First-principles data

## 2H-CuInO2 [P63/mmc], at 300 K
r²SCAN results
frequency below which heat is carried (50%): 56 cm-1
frequency below which heat is carried (90%): 145 cm-1

## half-Heusler YAuSn, at 300 K
r²SCAN results
frequency below which heat is carried (50%): 37 cm-1
frequency below which heat is carried (90%): 110 cm-1

## BaCa2Ti2H14 [I4/mmm], at 300 K
r²SCAN results
frequency below which heat is carried (50%): 64 cm-1
frequency below which heat is carried (90%): 177 cm-1

## lutetium pyrosilicate [P2₁/c], at 600 K
r²SCAN results
frequency below which heat is carried (50%): 52 cm-1
frequency below which heat is carried (90%): 199 cm-1

## lithium zirconium nitride [P-3m1], at 300 K
r²SCAN results
frequency below which heat is carried (50%): 106 cm-1
frequency below which heat is carried (90%): 318 cm-1

## SrZnAs2O7 [P21/c], at 600 K
r²SCAN results
frequency below which heat is carried (50%): 47 cm-1
frequency below which heat is carried (90%): 137 cm-1

## O6 Ru1 Te1 Zn1 [P4₂nm], at 600 K
r²SCAN results
frequency below which heat is carried (50%): 81 cm-1
frequency below which heat is carried (90%): 208 cm-1

## Ag1 Ga1 Mg2 Te4 [I-42m], at 300 K
r2SCAN+rVV10 results
frequency below which heat is carried (50%): 24 cm-1
frequency below which heat is carried (90%): 67 cm-1

## CrP2S7 [C2], at 300 K
r2SCAN+rVV10 results
frequency below which heat is carried (50%): 45 cm-1
frequency below which heat is carried (90%): 218 cm-1

## B12 Mg1 Si2 [Pnma], at 600 K
r²SCAN results
frequency below which heat is carried (50%): 126 cm-1
frequency below which heat is carried (90%): 358 cm-1

## B20 RuGe, at 300 K
r²SCAN results
frequency below which heat is carried (50%): 72 cm-1
frequency below which heat is carried (90%): 183 cm-1

## copper(II) hexafluorozirconate [P-1], at 300 K
r²SCAN results
frequency below which heat is carried (50%): 56 cm-1
frequency below which heat is carried (90%): 217 cm-1